{"formula": "Zr3La4O12", "sg": "P1", "xc": "DFT (r2SCAN)", "static dielectric constant": 25.6}
{"formula": "AuFrS", "sg": "Cmcm", "xc": "DFT (r2SCAN)", "static dielectric constant": 8.2}
{"formula": "BaSr2O3", "sg": "Cmcm", "xc": "DFT (PBEsol)", "static dielectric constant": 18.4}
{"formula": "alpha-aluminium oxide", "sg": "R-3c", "xc": "DFT (r2SCAN)", "static dielectric constant": 9.9, "measured": "static permittivity = 9.4 (96% alumina ceramic)"}